TiVAs2 (P-3m1), non-spin-polarized / r2SCAN / mass per unit volume: 6.22 g/cm3 / cohesive energy of the solid: 4.52 eV atom⁻¹ / electronic DOS g(EF): 0.823 per eV per atom
Mn2GeO5 (C2/c) / r2SCAN / mass per unit volume: 4.56 g/cm3 / energy relative to the most stable decomposition products: 62 meV atom⁻¹ / cohesive energy of the solid: 4.98 eV atom⁻¹
layered LiMoO2 (R-3m) / HSE06 / mass per unit volume: 6.38 g/cm3
SrAcVTcO6 (C2/m) / r2SCAN / mass per unit volume: 7.46 g/cm3 / cohesive energy of the solid: 6.19 eV atom⁻¹